Computed values

1. P63/mmc vanadium aluminum carbide (0001) on top of P63/mmc boron nitride (0001), lattice match 2: r2SCAN+rVV10 (remark: this method failed a lab check: work of separation) work of separation 1.02 J/m²